Computed values

r2SCAN and r2SCAN+rVV10 run on Mg2HgCdSe4 in I-42m (remark: signs depend on the cell's orientation) finished: Pockels coefficient r41 = 5.53 pm/V, Pockels coefficient r63 = 4.38 pm/V
r²SCAN run on BaGeSi₃O₉ in P-6c2, No. 188 (remark: signs depend on the cell's orientation) finished: Pockels coefficient r22 = -1.14 pm/V
r²SCAN run on ZrTi2O6 in Cm (remark: signs depend on the cell's orientation) finished: Pockels coefficient r42 = 9.41 pm/V, Pockels coefficient r11 = 6.12 pm/V, Pockels coefficient r23 = 5.30 pm/V, Pockels coefficient r33 = 5.30 pm/V, Pockels coefficient r31 = 2.23 pm/V, Pockels coefficient r62 = 1.99 pm/V
r²SCAN run on V2O5 in Cc (remark: signs depend on the cell's orientation) finished: Pockels coefficient r33 = -16.2 pm/V, Pockels coefficient r11 = -14.8 pm/V, Pockels coefficient r42 = -7.05 pm/V, Pockels coefficient r62 = -6.32 pm/V, Pockels coefficient r51 = -5.68 pm/V, Pockels coefficient r31 = 3.32 pm/V